Simulation summary

crystal  symmetry  functional  magnetic moment [μB/formula unit]
Zn₁₂Cd₅Mg₁₂GeSe₃₀  Cm, No. 8  HSEsol  0.00